Simulation summary

At the r2SCAN level, the 99Ru Mössbauer resonance in hexagonal Fe3RuY2 [P63/mmc] shows a δIS (Ru, rel. to Ru metal) of 0.04 mm/s, a Ru quadrupole coupling constant of -0.47 mm/s, a principal component of the electric field gradient at the ruthenium site of -6.03 ×10²¹ V/m² and an asymmetry parameter of the electric field gradient at Ru of 0.00.

At the r2SCAN+U level, the (10-2) surface of MnFeF5 [C2/c] (ending in F over MnFeF3) shows a surface relaxation Δz of the outer F atoms (relative to the slab center, outward positive) of -0.17 Å.

At the r2SCAN level, hexagonal Cu2In3La3Pt [P-62m] shows a principal component of the electric field gradient at the lanthanum site of 8.85 ×10²¹ V/m², a magnitude of the La quadrupole coupling constant of 44.1 MHz, a frequency of the uppermost La NQR line of 9.42 MHz, a principal component of the electric field gradient at the copper site of 6.97 ×10²¹ V/m² and an asymmetry parameter of the electric field gradient at Cu of 0.00.

At the r2SCAN+rVV10 with HSE06 band edges level, Ga on In's site in Ag2InGaSe4 [I-4] (in the growth that favours it most) shows a formation energy E_f of the defect with charge 0 for a Fermi level at the top of the valence band of 0.05 eV.

At the r2SCAN level, tetragonal Ga2In6Mg3 [I4/mmm] shows a CIELAB lightness L* of 90, a CIELAB a* (+ red, − green) of -1, a CIELAB b* of -1 and a C*ab of 2.

According to r2SCAN shifted to the HSE06 gap, cubic Mn4N12OP6 [I-43m] has a direct optical absorption onset E_onset at 10 μm⁻¹ of 4.98 eV, an absorption coefficient at 589 nm from direct transitions of 0.00 per μm and an ideal solar conversion efficiency of a 0.5 micron thick PV cell without phonon-assisted absorption of 0.0 %.

At the r2SCAN level, the (100) surface of Na4ThMo4O16 [I41/a] shows a specific surface energy of 0.51 J/m^2.

According to r2SCAN+rVV10, Ta17Se3S4 [P4mm] has a total magnetic moment per atom of 0.00 Bohr magnetons per atom.

According to r2SCAN+SOC, CsMo3S3 [P63/m] (remark: The undoped crystal's own electrons and holes change the coefficient by 10 μV/K or more up to 10²⁰ per cm³ at 300 K, up to 10²⁰ at 600 K and up to 10²⁰ at 900 K, and the second set's often at heavier doping and lower temperature too. Those values, of which some even have their sign reversed, hang on the gap, and on giving electrons and holes the same relaxation time. r2SCAN usually makes a gap too narrow. HSE06 gives these bands a gap of 0.02 eV) has an intrinsic Seebeck coefficient at 300 K of -1 μV/K, an intrinsic Seebeck coefficient at 600 K of -2 μV/K and an intrinsic Seebeck coefficient at 900 K of -3 μV/K.

According to r2SCAN+rVV10 shifted to the HSE06 gap, hexagonal SnI2 (tin(II) iodide) [P63mc] has a RI at 589 nm (polarization ⊥ c) of 2.95 and a n (E ∥ c, λ = 589 nm) of 2.86.

At the PBEsol level, cubic BaGe2O6Pb [Fm-3m] shows a volume of 11.7 A^3/atom.

According to HSE06, orthorhombic Cd2Cu4HfS8Sn [Amm2] has a computed Eg of 1.71 eV.

At the r2SCAN+rVV10 level, the stannite Cu2SiTe4Zn(110) surface [I-42m] (terminated by a half-occupied layer of Cu2Te2, with ZnSiTe2 beneath) shows a specific surface energy of 0.69 J/m^2.

At the r2SCAN+U level, monoclinic Ti3O5 (trititanium pentoxide) [C2/m] (T = 600 K) shows a median group velocity of heat-carrying phonons along the direction of highest thermal conductivity of 3.2 km s⁻¹ and a median τph (heat carriers, highest-κ direction) of 1.3 ps.

According to r2SCAN, monoclinic Co2N2U [C2/c] (remark: the magnetic order is undecided) has a largest atom-resolved magnetic moment of 1.95 Bohr magnetons, a magnetisation μ0M of 0.62 T, a magnitude of the spin polarization at the Fermi level of 72 % and a ferromagnetic stabilization energy relative to the lowest competing magnetic order of 2 meV per magnetic atom.

At the SevenNet-0 (machine-learned potential) level, CaCu5-type Co5Y (uniaxial strain ∥ [11-20]: +2%) shows an E_strained − E_unstrained of 1.798 meV per atom and a longitudinal stress in uniaxial tension (+) or compression (−) of 2.042 GPa.

At the LDA level, rhombohedral Cd2Mg4S5Se [R3m] shows a harmonic average of the effective mass of holes over crystal directions of 0.530 m_0.

According to HSE06, AuSb2P [Cm] has a computed Eg of 0.00 eV.

At the r2SCAN level, hexagonal B2Rh6Sn5 [P-62m] shows an imaginary dielectric function ε2 (interband only) at 3 eV of 15 and an imaginary dielectric function ε2 (interband only) at 5 eV of 11.

According to r2SCAN+rVV10, TiSi2 (010) (Cmcm) on Ta2C (10-10) has a work of separation W_sep of 4.86 J/m^2, a minimum atom–atom distance between film and substrate of 2.47 Å and a work function of the film minus that of the substrate of 0.90 eV.

At the r2SCAN level, CuAs [P63/mmc] shows an unscreened Drude plasma energy of 7.64 eV, a smallest principal Drude plasma energy ħω_p of 7.41 eV, a lowest plasmon energy of 17.69 eV, a −ε1/ε2 at 633 nm of 1.4, a fraction of incident sunlight absorbed by an opaque specimen of 18 % and a VLT (10 nm film) of 22 %.

According to r2SCAN+rVV10, TiO2-terminated BaTiO3 (001) (cubic perovskite structure) with a V (110) overlayer has an interlayer distance at the interface of 1.50 Å.

According to r2SCAN, monoclinic Th(TeO3)2 (thorium tellurite) [P21/c] has a CBM effective mass of 2.40 m_0.

At the r2SCAN+rVV10 level, trigonal Cl6Eu2K [P-31m] shows a total magnetic moment per atom of 1.44 Bohr magnetons per atom.

According to RS-DDH, monoclinic KMgRbSe4Zn2 [Cm] has a computed Eg of 3.40 eV.

At the r2SCAN+U shifted to the HSE06 gap level, garnet-type Al2Co3O12Si3 shows a long-wavelength refractive index of 1.80, an ion-clamped dielectric constant of 3.22, an optical constant n at 589 nm of 1.82, an Abbe no. of 54, a direct optical absorption onset E_onset at 1 μm⁻¹ of 5.05 eV and a computed absorption threshold measured from the band-gap energy of 0.01 eV.

At the r2SCAN level, tetragonal ordered Zr0.5Ti0.5Cu2 [P4/mmm] shows a normalized volume derivative of the magnetic moment, (V/M)(dM/dV) of 3.75 and an incompressibility K of 141 GPa.

At the SOGGA level, YLu3Zr2P6 [Amm2] (-1.5% biaxial strain in the (010) plane) shows a computed Eg of 0.00 eV.

At the r2SCAN level, tetragonal Al2CrZn [P4/mmm] shows a total magnetic moment per atom of 0.73 Bohr magnetons per atom.

At the r2SCAN level, monoclinic Cu2Pd4Pt3 [C2/m] shows an average atomic basin volume of palladium from Bader analysis of 14.4 Å3, an average atomic basin volume of platinum from Bader analysis of 16.6 Å3 and an average atomic basin volume of copper from Bader analysis of 11.1 Å3.

At the HSE06 level, rhombohedral AuNiPd2 [R-3m] (remark: doubtful: it includes the strain energy of another functional's geometry) shows a formation energy from the elements of -0.22 eV atom⁻¹.

At the a dielectric-dependent hybrid+SOC level, KNbO3/Y0.5Bi0.5ScO3 on KTaO3(001) shows a valence band lineup (first layer measured from the second layer) of -0.718 eV, a computed band gap of the first layer of 2.902 eV and a computed band gap of the second layer of 4.199 eV.